DFT results

Compound  Symmetry  Method  Result
Sc3InB2N6  Amm2  PET-MAD-S 1.6 (machine-learned potential)  volume of the unit cell 261.5 Å³; number of formula units Z 2; volume per atom 10.90 Å³
Fe2Pd  P-6m2  EAM (force field)  volume of the unit cell 77.49 Å³; number of formula units Z 2
CaV2O6  C2/m  DFT-PBEsol  volume of the unit cell (Z = 2) 261.6 Å³
Cs(PF6)Ne2  Fm-3m  r2SCAN0  volume of the unit cell 772.0 Å³; number of formula units Z 4; volume per atom 19.30 Å³
Ni2AgAl  Fm-3m  PET-OMat-S (machine-learned potential)  volume of the unit cell (16 atoms) 209.5 Å³; volume per atom 13.10 Å³
Al2PAs  P-4m2  optB86b-vdW  volume of the unit cell 87.65 Å³; number of atoms in the cell 4
Ti3Li  P4/mmm  DFT-r2SCAN  volume of the unit cell 73.05 Å³; number of formula units Z 1
PdCu4ZnSb  P4/nmm  DFT-r2SCAN  volume of the unit cell 197.3 Å³; number of formula units Z 2; volume per atom 14.09 Å³
V3S4  P63/m  DFT-r2SCAN  volume of the unit cell (14 atoms) 231.4 Å³
BSb  Fmm2  rev-vdW-DF2  volume of the unit cell (Z = 4) 188.4 Å³; volume per atom 23.55 Å³
CeIn2  Cmmm  DFT-PBEsol  volume of the unit cell 152.3 Å³; number of formula units Z 2
ThZrCu4Sn2  P-6m2  DFT-PBE  volume of the unit cell 149.9 Å³; number of atoms in the cell 8; volume per atom 18.74 Å³
La2AlGaO6  R-3  DFT-PBE  volume of the unit cell (hexagonal axes) 350.4 Å³; number of formula units Z 3; volume per atom 11.68 Å³
Ag3In2  P-3m1  DFT-r2SCAN  volume of the unit cell 105.6 Å³; number of atoms in the cell 5
CsCuO2  Cmcm  DFT-PBE  volume of the unit cell 366.7 Å³; number of formula units Z 4
LaLuS2  P4/mmm  MACE-MPA-0 (machine-learned potential)  volume of the unit cell (4 atoms) 91.13 Å³